DFT results

## trigonal InAlN2 (space group P3m1)
PET-OMat-S (machine-learned potential) results
cell volume: 106.1 Å³
number of formula units Z: 2

## SiS2-type BeCl2
MACE-MPA-0+D3(BJ) (machine-learned potential) results
cell volume V (12 atoms): 271.1 Å³

## hexagonal LiBaP (space group P-6m2)
LAK results
cell volume: 77.58 Å³
number of formula units Z: 1
volume per atom: 25.86 Å³

## monoclinic CuNbS3 (space group C2/m)
MACE-MPA-0 (machine-learned potential) results
volume of the unit cell (Z = 8): 818.0 Å³

## sulvanite-type Cu3NbS4 (space group P-43m)
PBEsol results
unit cell volume: 159.8 Å³
number of atoms in the cell: 8

## hexagonal HCl (space group P6_3mc)
PBEsol results
unit cell volume: 83.31 Å³
number of atoms in the cell: 4
volume per atom: 20.83 Å³

## cubic Rb3P (space group Fm-3m)
r2SCAN results
volume of the conventional unit cell: 571.0 Å³
number of formula units Z: 4

## cubic NiAl (space group P2_13)
PET-OMAD-S (machine-learned potential) results
conventional cell volume (Z = 4): 95.96 Å³